Computed values

CaSn3Te4 (space group Pm-3m, #221); PBEsol; linear CTE α_avg (300 K) 21.26 ×10⁻⁶ K⁻¹; Grüneisen parameter at room temperature 2.346; CP(T = 300 K) 204.80 J/(mol K); standard entropy at 298.15 K 387.92 J/(mol K)
Ca8IrIn2 (space group C2/m, #12); r2SCAN; energy above the convex hull 41 meV per atom; cohesive energy (E_coh) 2.95 eV atom⁻¹; electronic density of states at the Fermi level N(EF) 0.86 per eV per atom; Sommerfeld parameter γ from the bare DOS at EF 22.2 mJ/(mol K²); density 3.61 g/cc; formation enthalpy with spin-orbit coupling -0.352 eV atom⁻¹
TiNi5Ge (space group P4/mmm, #123); r2SCAN; energy above the convex hull 64 meV per atom; cohesive energy (E_coh) 4.87 eV atom⁻¹; electronic density of states at the Fermi level N(EF) 0.20 per eV per atom; Sommerfeld parameter γ from the bare DOS at EF 3.29 mJ/(mol K²); density 8.09 g/cc
ZrNiZnAl (space group F-43m, #216); r2SCAN; energy above the convex hull 95 meV per atom; cohesive energy (E_coh) 4.32 eV atom⁻¹; electronic density of states at the Fermi level N(EF) 0.37 per eV per atom; Sommerfeld parameter γ from the bare DOS at EF 3.44 mJ/(mol K²); density 6.70 g/cc
Ir4Si5 (space group P2_1/m, #11); r2SCAN; Cv (T = 50 K) 42.3 J/(mol K); Cv (T = 100 K) 99.9 J/(mol K); Cv (T = 200 K) 167.4 J/(mol K); Cv (T = 298 K) 194.4 J/(mol K); Cv (T = 600 K) 216.0 J/(mol K); Cv (T = 1000 K) 221.4 J/(mol K)
Ag2Cl6F (space group C2/c, #15); r2SCAN+rVV10; energy above the convex hull 106 meV per atom; cohesive energy (E_coh) 2.15 eV atom⁻¹; electronic density of states at the Fermi level N(EF) 0.50 per eV per atom; Sommerfeld parameter γ from the bare DOS at EF 10.62 mJ/(mol K²); density 3.33 g/cc
Ta2VF12 (space group P-1, #2); r2SCAN+U+rVV10; 50 K vibrational entropy 45 J/(mol K); 100 K vibrational entropy 125 J/(mol K); 200 K vibrational entropy 270 J/(mol K); 298 K vibrational entropy 382 J/(mol K); 600 K vibrational entropy 614 J/(mol K); 1000 K vibrational entropy 798 J/(mol K)
GaGeO3 (space group P-31m, #162); r2SCAN, harmonic, at constant volume; r²SCAN-calculated harmonic lattice heat capacity Cv at 298 K 91.0 J/(mol K)
Ca5Ta4O15 (space group P-3c1); r2SCAN; Cv (T = 50 K) 70 J/(mol K); Cv (T = 100 K) 202 J/(mol K); Cv (T = 200 K) 377 J/(mol K); Cv (T = 298 K) 466 J/(mol K); Cv (T = 600 K) 557 J/(mol K); Cv (T = 1000 K) 583 J/(mol K)
HfTiN2O (space group I4mm, #107); PET-OMAD-S (machine-learned potential); lowest Γ-point phonon frequency excluding acoustic modes (imaginary reported as negative) 172.0 cm⁻¹; linear CTE α_avg (300 K) 1.059 ×10⁻⁶ K⁻¹; Grüneisen parameter at room temperature 0.261; CP(T = 300 K) 92.45 J/(mol K); standard entropy at 298.15 K 96.35 J/(mol K)
Ti3Pd13 (space group P-6m2, #187), at the lattice parameters of Ti3Ni13; PBEsol+DMFT (remark: doubtful: differences from other cells or methods may come from unequal k-meshes, smearings or other settings); electronic heat capacity coefficient 28.18 mJ/(mol K²)
Pa2ZrSe6 (space group C2/m, #12); r2SCAN+rVV10; energy above the convex hull 91 meV per atom; cohesive energy (E_coh) 5.51 eV atom⁻¹; electronic density of states at the Fermi level N(EF) 0.19 per eV per atom; Sommerfeld parameter γ from the bare DOS at EF 3.96 mJ/(mol K²); density 6.35 g/cc
CaAg7Ga5 (space group Imm2, #44); r2SCAN; energy above the convex hull 55 meV per atom; cohesive energy (E_coh) 2.91 eV atom⁻¹; electronic density of states at the Fermi level N(EF) 0.30 per eV per atom; Sommerfeld parameter γ from the bare DOS at EF 9.2 mJ/(mol K²); density 8.21 g/cc
Au4ZnIn2Sn3 (space group P3m1, #156); r2SCAN; energy above the convex hull 23 meV per atom; cohesive energy (E_coh) 3.15 eV atom⁻¹; electronic density of states at the Fermi level N(EF) 0.34 per eV per atom; Sommerfeld parameter γ from the bare DOS at EF 8.0 mJ/(mol K²); density 10.55 g/cc; formation enthalpy with spin-orbit coupling -0.188 eV atom⁻¹
ordered Cr3Ga0.5Al0.5 (space group Pm-3, #200); r2SCAN; 50 K vibrational entropy 6.0 J/(mol K); 100 K vibrational entropy 29.6 J/(mol K); 200 K vibrational entropy 78.4 J/(mol K); 298 K vibrational entropy 113.6 J/(mol K); 600 K vibrational entropy 180.4 J/(mol K); 1000 K vibrational entropy 230.4 J/(mol K)
La6Au5Sn (space group Cmmm, #65); r2SCAN; energy above the convex hull 76 meV per atom; cohesive energy (E_coh) 4.49 eV atom⁻¹; electronic density of states at the Fermi level N(EF) 0.69 per eV per atom; Sommerfeld parameter γ from the bare DOS at EF 19.4 mJ/(mol K²); density 9.75 g/cc; formation enthalpy with spin-orbit coupling -0.845 eV atom⁻¹
RbAuBr5 (space group C2/c); r2SCAN+rVV10; energy above the convex hull 88 meV per atom; cohesive energy (E_coh) 2.37 eV atom⁻¹; electronic density of states at the Fermi level N(EF) 0.17 per eV per atom; Sommerfeld parameter γ from the bare DOS at EF 2.73 mJ/(mol K²); density 4.98 g/cc; formation enthalpy with spin-orbit coupling -0.653 eV atom⁻¹
YbNi2Zn3 (space group P6/mmm, #191); r2SCAN; energy above the convex hull 19 meV per atom; cohesive energy (E_coh) 2.97 eV atom⁻¹; electronic density of states at the Fermi level N(EF) 0.63 per eV per atom; Sommerfeld parameter γ from the bare DOS at EF 8.94 mJ/(mol K²); density 8.96 g/cc; formation enthalpy with spin-orbit coupling -0.361 eV atom⁻¹
LaBiV2O8 (space group I-4m2); r2SCAN; 50 K vibrational entropy 31 J/(mol K); 100 K vibrational entropy 89 J/(mol K); 200 K vibrational entropy 197 J/(mol K); 298 K vibrational entropy 281 J/(mol K); 600 K vibrational entropy 458 J/(mol K); 1000 K vibrational entropy 604 J/(mol K)
CrPd14Te (space group P4/mmm, #123); r2SCAN; energy above the convex hull 25 meV per atom; cohesive energy (E_coh) 4.05 eV atom⁻¹; electronic density of states at the Fermi level N(EF) 1.15 per eV per atom; Sommerfeld parameter γ from the bare DOS at EF 43.5 mJ/(mol K²); density 11.36 g/cc; formation enthalpy with spin-orbit coupling -0.095 eV atom⁻¹
Co3Ga2Ge (space group Cmmm, #65); r2SCAN; 50 K vibrational entropy 10.8 J/(mol K); 100 K vibrational entropy 51.6 J/(mol K); 200 K vibrational entropy 129.0 J/(mol K); 298 K vibrational entropy 183.0 J/(mol K); 600 K vibrational entropy 283.8 J/(mol K); 1000 K vibrational entropy 359.4 J/(mol K)
BaPd2Sn (space group Pmmn, #59); r2SCAN; energy above the convex hull 0.0 meV per atom; cohesive energy (E_coh) 4.13 eV atom⁻¹; electronic density of states at the Fermi level N(EF) 0.63 per eV per atom; Sommerfeld parameter γ from the bare DOS at EF 5.92 mJ/(mol K²); density 7.50 g/cc; formation enthalpy with spin-orbit coupling -0.752 eV atom⁻¹
Ti3Nb2C4 (space group C2/m, #12); r2SCAN; energy above the convex hull 4 meV per atom; cohesive energy (E_coh) 7.24 eV atom⁻¹; electronic density of states at the Fermi level N(EF) 0.31 per eV per atom; Sommerfeld parameter γ from the bare DOS at EF 6.57 mJ/(mol K²); density 5.98 g/cc
Zr3Al3N (space group Fd-3m); r2SCAN; energy above the convex hull 38 meV per atom; cohesive energy (E_coh) 5.60 eV atom⁻¹; electronic density of states at the Fermi level N(EF) 0.47 per eV per atom; Sommerfeld parameter γ from the bare DOS at EF 7.77 mJ/(mol K²); density 5.31 g/cc